Task: estimate the DFT (PBEsol) result for tetragonal In2GaAlS4 (indium gallium aluminum sulfide) (I-4, #82).
Answer: unit cell volume (16 atoms) 376.0 Å³

Task: estimate the DFT (PBEsol) result for rhombohedral Sr2AuP (strontium gold phosphide) (R3m, #160).
Answer: unit cell volume (hexagonal axes, 12 atoms) 365.4 Å³

Task: estimate the r2SCAN meta-GGA result for tetragonal IrBH (P4/nmm, #129).
Answer: unit cell volume 74.34 Å³ and number of formula units Z 2

Task: estimate the HSE06+D3(BJ) result for tetragonal ytterbium oxide bromide (P4/nmm, #129).
Answer: volume of the conventional unit cell (Z = 2) 110.6 Å³

Task: estimate the r2SCAN+rVV10 result for CsCl-type lead monoselenide.
Answer: volume of the unit cell 52.28 Å³, number of formula units Z 1 and volume per atom 26.14 Å³

Task: estimate the DFT (PBEsol) result for tetragonal Ba-Rh-Co-Sn compound BaRhCoSn2 (P4/nmm, #129).
Answer: volume of the unit cell 216.5 Å³, number of formula units Z 2 and volume per atom 21.65 Å³

Task: estimate the AM05 result for defect chalcopyrite mercury gallium sulfide.
Answer: unit cell volume 317.9 Å³, number of formula units Z 2 and volume per atom 22.71 Å³

Q: What does PET-OMat-S (machine-learned potential) give for phenacite-type trigermanium tetranitride?
A: The volume of the conventional unit cell is 177.8 Å³ and the number of atoms in the cell is 14.